Within r2SCAN, cubic ZnRh (Pm-3m, No. 221) is found to have a unit cell volume of 26.74 Å³ and a number of formula units Z of 1.
orthorhombic K₄ZrCO₆ (Imm2, No. 44) was studied in r2SCAN, where its unit cell volume (Z = 2) equals 425.0 Å³.
Within PET-OMAD-S (machine-learned potential), monoclinic AgSn₂InTe₄ (P2/m, No. 10) is found to have a conventional cell volume (8 atoms) of 226.1 Å³.
α-strontium phosphate (R-3m, No. 166) was studied in r2SCAN, where its unit cell volume (hexagonal axes, 39 atoms) equals 498.8 Å³.
hexagonal LaHSe (P-6m2, No. 187) was studied in r2SCAN, where its cell volume V equals 59.97 Å³ and its number of atoms in the cell equals 3.
tetragonal NiAl₅ (P4/mmm, No. 123) was studied in r2SCAN, where its conventional cell volume equals 87.36 Å³ and its number of atoms in the cell equals 6.
Within r2SCAN, orthorhombic Pt₅ZnAl₂ (Cmmm, No. 65) is found to have a unit-cell volume of 231.7 Å³ and a number of atoms in the cell of 16.
Within r2SCAN+rVV10, rhombohedral SnGeSe₂ (R-3m, No. 166) is found to have a unit cell volume (hexagonal axes, 12 atoms) of 291.0 Å³ and a volume per atom of 24.25 Å³.
β-silver telluride (P2₁/c, No. 14) was studied in HSE06+D3, where its volume of the unit cell (Z = 4) equals 258.5 Å³ and its volume per atom equals 21.54 Å³.
tetragonal ZrRh₆Ga (P4/mmm, No. 123) was studied in PET-OMAD-S (machine-learned potential), where its unit-cell volume (Z = 1) equals 113.9 Å³.
Within PET-OMat-S (machine-learned potential), orthorhombic Mn₂Cu₂GeSb (Pmm2, No. 25) is found to have a conventional cell volume of 93.70 Å³, a number of atoms in the cell of 6 and a volume per atom of 15.62 Å³.
tetragonal La₄PS₃ (I4/mmm, No. 139) was studied in HSE12s, where its cell volume V equals 412.6 Å³ and its number of atoms in the cell equals 16.